MgSnTe2 (space group R-3m), at 2 GPa | r2SCAN | theoretical E_g 0.0 eV